compound & symmetry & case & method & result & experimental value \\
\hline
yttrium cobalt boride YCoB4 & Pbam & - & r2SCAN, quasi-harmonic to first order, at constant pressure, with the electrons' part, if any & heat capacity at constant pressure at 300 K (r2SCAN) 100.2 J/(mol K) & - \\
LaRh3B2 & P6/mmm & - & DFT (r2SCAN) & phonon contribution to the entropy (T = 50 K) 18.0 J/(mol K); phonon contribution to the entropy (T = 100 K) 57.6 J/(mol K); phonon contribution to the entropy (T = 200 K) 124.8 J/(mol K); phonon contribution to the entropy (T = 298 K) 174.0 J/(mol K); phonon contribution to the entropy (T = 600 K) 271.2 J/(mol K); phonon contribution to the entropy (T = 1000 K) 345.6 J/(mol K) & - \\
yttrium cobalt copper silicide YCoCuSi2 & I-4m2 & - & DFT (r2SCAN) & energy above hull (E_hull) 44 meV per atom; cohesive energy of the solid 5.07 eV atom⁻¹; electronic DOS g(E_F) 0.32 per eV per atom; Sommerfeld parameter γ from the bare DOS at E_F 3.70 mJ/(mol K²); density 5.83 g/cm3 & - \\
A15 Mo3Al & - & - & DFT (r2SCAN) & phonon contribution to the entropy (T = 50 K) 3.6 J/(mol K); phonon contribution to the entropy (T = 100 K) 22.8 J/(mol K); phonon contribution to the entropy (T = 200 K) 66.4 J/(mol K); phonon contribution to the entropy (T = 298 K) 100.4 J/(mol K); phonon contribution to the entropy (T = 600 K) 166.0 J/(mol K); phonon contribution to the entropy (T = 1000 K) 216.0 J/(mol K) & - \\
CuGaGeTe4 & I-4 & - & r2SCAN+rVV10 & isochoric heat capacity C_V at T = 50 K 76.3 J/(mol K); isochoric heat capacity C_V at T = 100 K 129.5 J/(mol K); isochoric heat capacity C_V at T = 200 K 160.3 J/(mol K); isochoric heat capacity C_V at T = 298 K 168.0 J/(mol K); isochoric heat capacity C_V at T = 600 K 172.9 J/(mol K); isochoric heat capacity C_V at T = 1000 K 174.3 J/(mol K) & - \\
nickel indium antimonide Ni6InSb & Pmm2 & - & DFT (r2SCAN) & energy above hull (E_hull) 40 meV per atom; cohesive energy of the solid 4.19 eV atom⁻¹; electronic DOS g(E_F) 0.60 per eV per atom; Sommerfeld parameter γ from the bare DOS at E_F 11.28 mJ/(mol K²); density 9.75 g/cm3; spin-orbit-corrected formation energy per atom -0.085 eV atom⁻¹ & - \\
potassium osmium vanadium oxide K2Os3VO12 & Cm & - & DFT (r2SCAN) & energy above hull (E_hull) 55 meV per atom; cohesive energy of the solid 5.16 eV atom⁻¹; electronic DOS g(E_F) 0.19 per eV per atom; Sommerfeld parameter γ from the bare DOS at E_F 8.1 mJ/(mol K²); density 5.78 g/cm3; spin-orbit-corrected formation energy per atom -1.566 eV atom⁻¹ & - \\
NiAuSn4 intermetallic & P4/mmm & (101) surface, thickness t = 11.2 Å & PBEsol+DMFT & Sommerfeld coefficient γ 6.960 mJ/(mol K²) & - \\
Ca5Au6 intermetallic & Immm & - & DFT (r2SCAN) & energy above hull (E_hull) 114 meV per atom; cohesive energy of the solid 3.53 eV atom⁻¹; electronic DOS g(E_F) 0.52 per eV per atom; Sommerfeld parameter γ from the bare DOS at E_F 13.4 mJ/(mol K²); density 8.15 g/cm3; spin-orbit-corrected formation energy per atom -0.705 eV atom⁻¹ & - \\
Ag2Rh3Zn intermetallic & P4/mmm & cell parameters taken from Ag2Cu3Zn & PBEsol+DMFT & Sommerfeld coefficient γ 28.014 mJ/(mol K²) & - \\
TiNb2Co2NiSi3 & Pnma & - & r2SCAN, quasi-harmonic to first order, at constant pressure, with the electrons' part, if any & heat capacity at constant pressure at 300 K (r2SCAN) 198.0 J/(mol K) & - \\
ZrCo2Al intermetallic & Pm-3m & - & PBEsol+DMFT & Sommerfeld coefficient γ 11.956 mJ/(mol K²) & - \\
YCo2P2 & P4/nmm & - & DFT (r2SCAN) & energy above hull (E_hull) 43 meV per atom; cohesive energy of the solid 5.06 eV atom⁻¹; electronic DOS g(E_F) 0.44 per eV per atom; Sommerfeld parameter γ from the bare DOS at E_F 5.15 mJ/(mol K²); density 6.50 g/cm3 & - \\
BeZnSi2As4 & I-4 & - & DFT (r2SCAN) & isochoric heat capacity C_V at T = 50 K 38.4 J/(mol K); isochoric heat capacity C_V at T = 100 K 89.6 J/(mol K); isochoric heat capacity C_V at T = 200 K 147.2 J/(mol K); isochoric heat capacity C_V at T = 298 K 171.2 J/(mol K); isochoric heat capacity C_V at T = 600 K 192.0 J/(mol K); isochoric heat capacity C_V at T = 1000 K 196.8 J/(mol K) & - \\
Ni7Pt4 & P-1 & - & DFT (r2SCAN) & energy above hull (E_hull) 31 meV per atom; cohesive energy of the solid 5.10 eV atom⁻¹; electronic DOS g(E_F) 0.93 per eV per atom; Sommerfeld parameter γ from the bare DOS at E_F 24.0 mJ/(mol K²); density 14.3 g/cm3; spin-orbit-corrected formation energy per atom -0.075 eV atom⁻¹ & - \\
Y3AgAu & Cmcm & - & DFT (r2SCAN) & energy above hull (E_hull) 60 meV per atom; cohesive energy of the solid 4.23 eV atom⁻¹; electronic DOS g(E_F) 0.54 per eV per atom; Sommerfeld parameter γ from the bare DOS at E_F 6.40 mJ/(mol K²); density 7.48 g/cm3; spin-orbit-corrected formation energy per atom -0.508 eV atom⁻¹ & - \\
RuAl5 & P-62m & - & DFT (r2SCAN) & energy above hull (E_hull) 69 meV per atom; cohesive energy of the solid 4.38 eV atom⁻¹; electronic DOS g(E_F) 0.39 per eV per atom; Sommerfeld parameter γ from the bare DOS at E_F 5.52 mJ/(mol K²); density 4.47 g/cm3 & - \\
ZrTi2Ni intermetallic & Cmcm & - & DFT (r2SCAN) & energy above hull (E_hull) 16 meV per atom; cohesive energy of the solid 5.15 eV atom⁻¹; electronic DOS g(E_F) 0.65 per eV per atom; Sommerfeld parameter γ from the bare DOS at E_F 6.12 mJ/(mol K²); density 6.02 g/cm3 & - \\
cesium thallium antimonide CsTl4Sb2 & Cmmm & - & r2SCAN+rVV10 & energy above hull (E_hull) 29 meV per atom; cohesive energy of the solid 2.43 eV atom⁻¹; electronic DOS g(E_F) 0.31 per eV per atom; Sommerfeld parameter γ from the bare DOS at E_F 5.11 mJ/(mol K²); density 8.13 g/cm3; spin-orbit-corrected formation energy per atom -0.159 eV atom⁻¹ & - \\
Zr2Ni2GeSb & I-42d & (110) surface, thickness t = 8.4 Å & PBEsol+DMFT & Sommerfeld coefficient γ 10.194 mJ/(mol K²) & - \\
KNOF2 & Pnma & - & DFT (r2SCAN) & isochoric heat capacity C_V at T = 50 K 33.5 J/(mol K); isochoric heat capacity C_V at T = 100 K 66.5 J/(mol K); isochoric heat capacity C_V at T = 200 K 94.5 J/(mol K); isochoric heat capacity C_V at T = 298 K 105.0 J/(mol K); isochoric heat capacity C_V at T = 600 K 114.5 J/(mol K); isochoric heat capacity C_V at T = 1000 K 119.5 J/(mol K) & - \\
Zr4Nb2Fe3Zn3 & C2/m & - & PBEsol+DMFT & Sommerfeld coefficient γ 62.47 mJ/(mol K²) & - \\
tetragonal CrB & I41/amd & - & DFT (r2SCAN) & heat capacity C_p at 300 K 34.4 J/(mol K); gravimetric heat capacity (T = 300 K) 0.548 J/(g K); electronic specific heat C_el 0.8 J/(mol K) & CrB (Cmcm): heat capacity 8.561 cal/(mol K) (298 K) \\
Cr3Fe & R-3m & - & PBEsol+DMFT & Sommerfeld coefficient γ 27.180 mJ/(mol K²) & - \\